Calculations on In2Hf7N8 in P-6m2 with r²SCAN yield a volume of the conventional unit cell of 226.8 Å³, a number of atoms in the cell of 17 and a volume per atom of 13.34 Å³.
Calculations on AlNbO4 in I41md with r²SCAN yield a cell volume (24 atoms) of 247.5 Å³.
With r²SCAN, we obtain for Au3IBr in Cmcm a volume of the conventional unit cell (Z = 8) of 1217 Å³.
Calculations on Ba2AgO3 in Immm with HSE06 yield a unit cell volume (Z = 2) of 217.5 Å³.
Calculations on famatinite Cu3SbS4 in I-42m with vdW-DF2 yield a unit cell volume (Z = 2) of 363.1 Å³.
Calculations on Sb8Se3 in R-3m with r2SCAN+rVV10 yield a unit-cell volume (hexagonal axes) of 964.6 Å³ and a number of formula units Z of 3.
With r²SCAN, we obtain for Ba10La2Cu3O6N6 in Immm a conventional cell volume (Z = 2) of 1116 Å³.
Calculations on Co3Au3Sn2 in R-3m with GGA-PBE (remark: doubtful: it relaxed to a cell whose proportions differ from the given one's by over 8%) yield a volume of the unit cell (hexagonal axes) of 423.1 Å³ and a number of formula units Z of 3.
Calculations on MgAu2ZnAl in P3m1 with r²SCAN yield a cell volume V of 89.95 Å³ and a number of atoms in the cell of 5.
With PW91, we obtain for InAgO in Cmme a conventional cell volume (Z = 4) of 226.7 Å³.
Calculations on Mo4Se5S3 in Cm with rev-vdW-DF2 yield a cell volume of 469.4 Å³, a number of atoms in the cell of 24 and a volume per atom of 19.56 Å³.
With GGA-PBEsol, we obtain for WMoN2 in Pnnm (remark: doubtful: the cells may differ in a second way, such as a distortion that only some of them made, so their differences needn't come from the stated change) a cell volume V of 78.83 Å³, a number of atoms in the cell of 8 and a volume per atom of 9.854 Å³.
Calculations on Ba4Ir2Pt2C3N in Fmmm with r²SCAN yield a unit cell volume of 1045 Å³ and a number of formula units Z of 4.
With r2SCAN+rVV10, we obtain for Ag2SnTe2Se in Cmc2_1 a cell volume of 745.7 Å³ and a number of atoms in the cell of 24.
With r²SCAN, we obtain for ThCr2Si2-type LaCo2Si2 a unit cell volume of 160.4 Å³, a number of atoms in the cell of 10 and a volume per atom of 16.04 Å³.
With PET-OMAD-S (machine-learned potential), we obtain for Cs2ScI5 in P4/mmm a volume of the unit cell (8 atoms) of 378.5 Å³ and a volume per atom of 47.31 Å³.
With r²SCAN, we obtain for Ni4TiGeO8 in F-43m a unit-cell volume of 566.2 Å³ and a number of formula units Z of 4.
With PET-OMAD-S (machine-learned potential), we obtain for YNiSb in F-43m a unit cell volume of 246.7 Å³ and a number of formula units Z of 4.
With r²SCAN, we obtain for GeIr2O6 in P4_2/mnm a volume of the unit cell (18 atoms) of 184.5 Å³.
Calculations on LiZrRuP in F-43m with r²SCAN yield a cell volume V of 225.6 Å³, a number of atoms in the cell of 16 and a volume per atom of 14.10 Å³.
With r²SCAN, we obtain for CaNiAl9 in P6_3/mmc a conventional cell volume (22 atoms) of 386.8 Å³.
With rev-vdW-DF2, we obtain for Cs3Au7 in P-1 a unit cell volume (10 atoms) of 299.3 Å³ and a volume per atom of 29.93 Å³.
Calculations on MoSiO5 in P4/n with r²SCAN yield a unit-cell volume (Z = 2) of 171.2 Å³.
Calculations on SrCaHf2O6 in P4/mmm with GGA-PBEsol yield a volume of the conventional unit cell of 135.7 Å³ and a number of formula units Z of 1.
With r2SCAN+rVV10, we obtain for PbZnTe2 in P3m1 a unit cell volume of 143.3 Å³, a number of formula units Z of 1 and a volume per atom of 35.82 Å³.
Calculations on RbBa2P5O15 in Pc with r2SCAN0 yield a cell volume V of 690.0 Å³, a number of atoms in the cell of 46 and a volume per atom of 15.00 Å³.
With r2SCAN+rVV10, we obtain for SrCa2Br6 in R-3 a volume of the unit cell (hexagonal axes) of 908.5 Å³ and a number of atoms in the cell of 27.
With PET-OMat-S (machine-learned potential), we obtain for BaAgNiAl5 in Imm2 a volume of the conventional unit cell (16 atoms) of 315.7 Å³.
With SevenNet-l3i5 (machine-learned potential), we obtain for SrPd2Al3 in P6/mmm a cell volume (6 atoms) of 116.3 Å³.
With GGA-PBE, we obtain for Li2MoO3(TeO3) in P2_1/c a unit cell volume (Z = 4) of 508.8 Å³.
Calculations on SrFeGe2O6 in C2/c with PBE+U yield a unit cell volume (Z = 4) of 533.6 Å³.
With r2SCAN+D3(BJ), we obtain for TiAg4 in Immm a unit cell volume of 166.0 Å³ and a number of formula units Z of 2.